DFT results

C$_{11}$H$_{17}$N$_{5}$O$_{5}$ (No. 5) | r2SCAN+rVV10 | ΔE(VB1–VB2) 0.14 eV
AgPt$_{4}$Ca$_{2}$Si$_{3}$ (No. 115) | DFT (r2SCAN) | Ca-3d N(E$_{F}$) per eV per Ca atom 0.35 | Pt-5d N(E$_{F}$) per eV per Pt atom 0.37 | Ag-4d N(E$_{F}$) per eV per Ag atom 0.087 | Si-3p N(E$_{F}$) per eV per Si atom 0.59
Na2BaSi2O6 (P21) | DFT (r2SCAN) | V$_{zz}$(Ba) 10.1 ×10²¹ V/m² | electric field gradient asymmetry η at the barium nucleus 0.08 | Ba quadrupolar coupling magnitude 57.8 MHz | highest Ba NQR frequency 28.9 MHz
Cu$_{2}$Y$_{2}$Si$_{3}$ (No. 63) | DFT (r2SCAN) | real part of the dielectric constant at a wavelength of 633 nm 6.9 | imaginary part of the dielectric function at 633 nm 20
MgCu$_{2}$GeTe$_{4}$ (No. 121) | r2SCAN's bands fitted to HSE06's (with spin-orbit coupling) | E$_{g}$ of the adopted band structure in HSE06 with spin-orbit interaction 0.71 eV
AlBNP (No. 156), (0001)-plane biaxial strain: +0.75% | hybrid DFT (HSE06) | calculated minimum direct energy gap 2.249 eV
VFe2Ni (R-3m) | DFT (r2SCAN) | on-site magnetic moment m_Fe 2.52 μB | on-site magnetic moment m_Ni 0.20 μB
orthorhombic SiAs$_{2}$ (No. 55), free carriers (electrons) | HSE06 with spin–orbit coupling | Seebeck coefficient (1e+18 cm⁻³ doping, 600 K) -596 uV/K | Seebeck coefficient (1e+19 cm⁻³ doping, 600 K) -401 uV/K | Seebeck coefficient (1e+20 cm⁻³ doping, 600 K) -225 uV/K | Seebeck coefficient (1e+21 cm⁻³ doping, 600 K) -104 uV/K
LaMgB3O7 (Cmme) | DFT (r2SCAN) | B/G ratio 1.59 | longitudinal speed of sound 8.84 km/s | transverse sound velocity 5.17 km/s | average speed of sound 5.73 km/s | θ$_{Debye}$ 816 K | minimum lattice contribution to the thermal conductivity 2.4 W m-1 K-1
Al$_{5}$CuPd$_{4}$ (No. 123) | DFT (r2SCAN) | ħω_p (intraband, unscreened) 6.83 eV | lowest of the three principal unscreened plasma energies 5.70 eV | lowest plasmon excitation energy 17.84 eV | LSPR quality factor −ε′/ε″ (λ = 633 nm) 1.2 | fraction of incident sunlight absorbed by an opaque specimen 30 % | T$_{vis}$ of a 10 nm film 50 %
Sc$_{5}$BiSe$_{4}$ (No. 71) | Ziman's formula (on r2SCAN's electron-phonon coupling, with PBEsol's spin-orbit correction) | d ln ρ$_{e}$-ph/dT at T = 300 K (r2SCAN, SOC-corrected where applicable) 0.344 % per K
IrNiFe$_{2}$ (No. 65) | DFT (r2SCAN) | E$_{form}$ -0.10 eV per atom